Calculated properties

film of germanium disulfide (001) on selenium(10-10) by r2SCAN+rVV10 with HSE06 band edges → valence band lineup (film measured from the substrate) -1.74 eV, conduction band lineup (film measured from the substrate) 0.14 eV
Lu2TeS2 (space group Immm, #71) by HSE06+D3 → calculated smallest direct band-gap energy Eg,dir 2.76 eV, mass per unit volume 6.63 g cm⁻³, energy relative to competing phases 44 meV/atom
InN (indium(III) nitride) (space group R3m, #160) by r²SCAN → a-axis lattice constant 3.543 Å, c lattice constant 43.20 Å, mass per unit volume 6.833 g cm⁻³, average nearest-neighbor distance 2.166 Å, minimum distance from In to any other atom 2.165 Å; vs experiment: InN (P63mc): density = 6.81 g/cm³ (298 K)
Y4MgSn4 (space group Pnma) by r²SCAN → Mg-site Vzz -0.96 ×10²¹ V/m², asymmetry parameter of the electric field gradient at Mg 0.68, modulus of the magnesium nuclear quadrupole coupling e²Qq/h 4.61 MHz, Mg NQR frequency ν_NQR (highest line) 1.29 MHz
Li4RuSbO6 (space group C2, #5) by r2SCAN shifted to the HSE06 gap → calculated optical absorption onset relative to Eg 0.00 eV, threshold energy for direct absorption of 10 per micrometer 2.33 eV, direct-transition absorption coefficient α(589 nm) 0.00 per μm, theoretical maximum power conversion efficiency of a 0.5 μm thick solar cell from direct absorption 12.5 %
Y2Au2Zn (space group P4/mbm, #127) by r²SCAN → E_f -0.74 eV/atom
BaS2 (space group C2/c), electrons by r2SCAN + spin-orbit coupling → thermopower at 600 K for a doping level of 1e+18 cm⁻³ -744 μV/K, thermopower at 600 K for a doping level of 1e+19 cm⁻³ -546 μV/K, thermopower at 600 K for a doping level of 1e+20 cm⁻³ -348 μV/K, thermopower at 600 K for a doping level of 1e+21 cm⁻³ -147 μV/K
La16Ni7MnIr8O48 (space group P-1, #2) by r2SCAN+U → mass per unit volume 8.31 g cm⁻³, energy relative to competing phases 11 meV/atom
Pd2Al (space group P63/mmc) by DFT-LDA → N(E) within ~0.2 eV of EF 0.282 states/eV per atom
TiVN2 (space group R-3m, #166), -2.4% strain applied along the [11-20] axis by PET-OMAD-S (machine-learned potential) → strain energy 5.638 meV/atom, axial stress under uniaxial loading (tensile positive) -8.629 GPa
ordered Hg0.5Cd0.5O (space group C2/m, #12), (3 1 -1) surface plane, top layer O, then HgCd, from the bulk band edges by r²SCAN → surface IP 5.40 eV
MnNbZn6 (space group P4/mmm, #123) by GGA-PBEsol → aggregate shear-wave velocity VS 2.985 km/s, Debye temperature from elastic constants 412.2 K
Ba2Pd2Ga (space group C2/c, #15) by r²SCAN → Ga 4p PDOS per atom integrated over occupied states 2.6, centre of gravity of the occupied Ga 4p states with respect to the Fermi energy -2.00 eV
SrCu2Te2 (space group I4/mmm), +2.4% uniaxial strain along [100], other dimensions held by PET-MAD-S 1.6+D3(BJ) (machine-learned potential) → frequency of the lowest Γ-point optical mode (negative values denote imaginary frequencies) 40.35 cm^-1
Ba3CaY3Te8 (space group R-3m, #166) by r2SCAN+rVV10 → N(EF) including spin-orbit coupling 0.23 per eV per atom
Y2Zn2Se (space group R-3m, #166) by r²SCAN → hyperbolic window width 0.00 eV, interband ε2 averaged over 800–2500 nm 22